Computed values

cubic CaPb<sub>3</sub> (space group #221) was studied in LDA, where its unit-cell volume (Z = 1) equals 110.1 Å³.

trigonal In<sub>2</sub>Al<sub>2</sub>NAs<sub>3</sub> (space group #156) was studied in SevenNet-l3i5 (machine-learned potential), where its conventional cell volume (Z = 1) equals 182.7 Å³ and its volume per atom equals 22.83 Å³.

Within PET-OMat-S (machine-learned potential), cubic YAl<sub>3</sub>N<sub>4</sub> (space group #221) is found to have a volume of the conventional unit cell of 84.18 Å³ and a number of formula units Z of 1.

Within r2SCANh, triclinic Zn<sub>16</sub>GaGe<sub>8</sub>Si<sub>8</sub>As<sub>31</sub> (space group #1) is found to have a unit cell volume (Z = 1) of 1404 Å³.

tetragonal TiFe<sub>2</sub>In (space group #123) was studied in CHGNet 0.3.0 (machine-learned potential), where its unit cell volume (Z = 1) equals 58.34 Å³ and its volume per atom equals 14.59 Å³.

rhombohedral CsKLiGaF<sub>6</sub> (space group #166) was studied in r2SCAN, where its unit-cell volume (hexagonal axes, Z = 6) equals 840.6 Å³ and its volume per atom equals 14.01 Å³.

trigonal K<sub>2</sub>RhO<sub>2</sub>F (space group #164) was studied in r2SCAN+D3(BJ), where its unit cell volume (6 atoms) equals 82.22 Å³.

Within rev-vdW-DF2, monoclinic Y<sub>6</sub>SiC<sub>2</sub>I<sub>6</sub> (space group #12) is found to have a unit-cell volume of 850.9 Å³ and a number of atoms in the cell of 30.

Within PBEsol, tetragonal Sn<sub>3</sub>Te (space group #82) is found to have a volume of the conventional unit cell (Z = 8) of 904.4 Å³.

Y2Sc2BN5 (space group I4/mmm) was studied in PBE, where its cell volume V equals 250.2 Å³ and its number of atoms in the cell equals 20.

Within PET-OMat-S (machine-learned potential), Ag3BiTe4 (space group I4/mmm) is found to have a unit-cell volume (16 atoms) of 443.5 Å³.

tetragonal PbSnC<sub>2</sub> (space group #115) was studied in LDA, where its volume of the conventional unit cell equals 68.24 Å³, its number of atoms in the cell equals 4 and its volume per atom equals 17.06 Å³.